Simulation summary

According to r²SCAN+U, InTiF4 (C2/c) has a T_Curie of 2.8 K, a magnetic transition temperature (MFA) of 5.7 K, a Weiss temperature θ_W of 5.7 K and a magnon bandwidth W of 5.3 meV.

At the r²SCAN+U level, RbKMnO4 (Pnma) shows a T_Curie of 3.3 K, a magnetic transition temperature (MFA) of 5.4 K, a Weiss temperature θ_W of 5.4 K, a magnon bandwidth W of 7.6 meV, a spin-wave stiffness coefficient of 6.0 meV Å² and an exchange stiffness coefficient of 0.02 pJ/m.

According to r²SCAN+rVV10, AgTcH2F8 (P-1) has a T_Curie of 8.3 K, a magnetic transition temperature (MFA) of 14 K, a Weiss temperature θ_W of 14 K, a magnon bandwidth W of 7.8 meV, a spin-wave stiffness coefficient of 12 meV Å² and an exchange stiffness coefficient of 0.06 pJ/m.

At the r2SCAN level, YSc2Ga2 (P4/mbm) shows a T_Curie of 22 K, a magnetic transition temperature (MFA) of 39 K, a Weiss temperature θ_W of 39 K and a magnon bandwidth W of 336 meV.

At the r2SCAN level, BaPd2F11 (I4/mcm) shows a T_Curie of 47 K, a magnetic transition temperature (MFA) of 92 K, a Weiss temperature θ_W of 92 K and a magnon bandwidth W of 148 meV.

At the r²SCAN+U+rVV10 level, MoSe2Cl12 (Fdd2) shows a T_Curie of 0.55 K, a magnetic transition temperature (MFA) of 1.7 K, a Weiss temperature θ_W of 1.7 K and a magnon bandwidth W of 1.2 meV.

According to r2SCAN, AgPt2F11 (I4/mcm) has a T_Curie of 101 K, a magnetic transition temperature (MFA) of 123 K, a Weiss temperature θ_W of 123 K and a magnon bandwidth W of 85 meV.

At the r²SCAN+U level, LaCrSnO6 (P-31c) shows a T_Curie of 33 K, a magnetic transition temperature (MFA) of 41 K, a Weiss temperature θ_W of 41 K, a magnon bandwidth W of 28 meV, a spin-wave stiffness coefficient of 111 meV Å² and an exchange stiffness coefficient of 0.37 pJ/m.

At the r2SCAN level, Nb2Co3Zn (P63/mmc) shows a T_Curie of 1030 K, a magnetic transition temperature (MFA) of 1570 K, a Weiss temperature θ_W of 1570 K and a magnon bandwidth W of 596 meV.